First-principles data

[r2SCAN] CsNa₆Hg₄ in P6̄m2: width of the transparency window above the lowest plasmon = 0.29 eV, width of the photon-energy range with indefinite permittivity = 0.00 eV, CIELAB chroma = 4, CIE L* = 89, colour coordinate a* = -2, CIELAB yellow-blue coordinate b* = 4